Computed values

POBrCl₂ in Pnma by r2SCAN+rVV10 => net magnetic moment 0.00 μB per atom
SmCoO₃ in Pnma by PBE (remark: 4f moments left out) => net magnetic moment 0.00 μB per atom
LiVO(PO₄) in Cmme by r2SCAN+U (remark: the magnetic order is undecided) => net magnetic moment 0.00 μB per atom
laffittite (AgHgAsS₃) by PBE => net magnetic moment 0.00 μB per atom
TlMoCl₆ in R3̄m by r2SCAN+U+rVV10 (remark: the magnetic order is undecided) => net magnetic moment 0.12 μB per atom
Hg₂InNbF₆ in R3̄m by r2SCAN+rVV10 => net magnetic moment 0.00 μB per atom
Na₆BiH₂Cl in R3 by r2SCAN+rVV10 => net magnetic moment 0.00 μB per atom
3R-MoSeS in R3m by r2SCAN+rVV10 => net magnetic moment 0.00 μB per atom
CaSiN₂ in I4̄2d by r²SCAN => net magnetic moment 0.00 μB per atom
RbBeF₃ in Pm3̄m by HSE06 => net magnetic moment 0.00 μB per atom
KPb4LaF12 in C2/m by r²SCAN => net magnetic moment 0.00 μB per atom
KH₂PO₄ in Fdd2 by r²SCAN => net magnetic moment 0.00 μB per atom